Computed values

CdHg3ZnS5 [No. 160]
functional: LDA
ΔHf: -0.5 eV/atom

Ag5Br4Cl2 [No. 12]
functional: r2SCAN+rVV10
ΔHf: -0.4 eV/atom

Ta2TiC3 [I4/mmm]
functional: RPA@r2SCAN
ΔHf: -0.8 eV/atom

Ca2Zn4In3Ga [No. 115]
functional: r2SCAN
ΔHf: -0.3 eV/atom

alpha-NaFeO2-type KBiSe2
functional: B3LYP
ΔHf: -0.9 eV/atom

CaPbF6 (calcium hexafluoroplumbate(IV)) [No. 148]
functional: PBEsol+D3(BJ)
remark: doubtful: it includes the strain energy of another functional's geometry
ΔHf: -2.6 eV/atom

ZrSn2O6 [No. 65]
functional: r2SCAN
ΔHf: -2.5 eV/atom

SrxNi1−xO (x = 0.969) [No. 225], substitutionally disordered alloy
functional: r2SCAN
ΔHf: -2.9 eV/atom

RbKAuP [No. 40]
functional: PBEsol
ΔHf: -0.5 eV/atom

Li8Ge [No. 139]
functional: PET-OMAD-S (machine-learned potential)
ΔHf: -0.1 eV/atom

BiTiRuO6 [No. 149]
functional: r2SCAN
ΔHf: -1.9 eV/atom

NbCd3 [No. 221]
functional: LAK
ΔHf: 0.2 eV/atom